## tantalum tetraiodide (space group #12)
r²SCAN+rVV10 results
volume of the unit cell: 722.4 Å³
number of formula units Z: 4

## Pb$_{3}$SrO$_{4}$ (space group #107)
r2SCAN results
unit cell volume (16 atoms): 327.7 Å³